Simulation summary

TiIrO₄ in Cmmm, orthorhombic, boron at an interstitial site (Bᵢ); r2SCAN; E_b of one added B atom 2.59 eV; ΔV on adding one B atom 8.6 Å3; ΔM_tot of the cell on adding one B atom 2.47 μ_B